Calculated properties

Compound & Symmetry & Method & Isochoric heat capacity (50 K) [J/(mol K)] & Isochoric heat capacity (100 K) [J/(mol K)] & Isochoric heat capacity (200 K) [J/(mol K)] & Isochoric heat capacity (298 K) [J/(mol K)] & Isochoric heat capacity (600 K) [J/(mol K)] & Isochoric heat capacity (1000 K) [J/(mol K)] \\
\hline
Gd3AlVS7 & P63 & DFT-r2SCAN & 66 & 155 & 241 & 270 & 292 & 296 \\
CdCo2F6 & P-31m & r2SCAN+U & 38.7 & 97.2 & 167.4 & 194.4 & 216.0 & 221.4 \\